Simulation summary

With r2SCAN+U, we obtain for Fe9Al15O32 (C2) a bulk modulus K of 204 GPa.
With r2SCAN+U, we obtain for Rb₄NiF₆ (R3̄c) a density of states effective mass for electrons of 0.56 m0, an effective density of states at the conduction band edge at 300 K of 1e+19 cm^-3, an energy distance to the next-lowest conduction band with the same spin orientation of 0.08 eV, an energy offset to the CBM of the other spin channel of 0.04 eV, a density-of-states mass md* for holes of 19 m0 and a VB effective density of states at 300 K of 2.1e+21 cm^-3.
With r2SCAN meta-GGA, we obtain for Mn₃Co₃Ga₂ (Pmmm) a mean Bader charge on manganese atoms of 0.41 e, a mean Bader charge on cobalt atoms of -0.23 e and a mean Bader charge on gallium atoms of -0.27 e.
With r2SCAN+rVV10 shifted to the HSE06 gap, we obtain for Cs4NpBr7 (C2/m) a direct absorption onset at α = 1 μm⁻¹ of 3.75 eV, a calculated offset of the absorption onset above the band gap of 0.26 eV, a direct absorption onset at α = 10 μm⁻¹ of 4.99 eV, a direct absorption coefficient at 589 nm of 0.00 per μm and a maximum theoretical PV efficiency for a 0.5-micrometer-thick absorber (direct absorption only) of 0.4 %.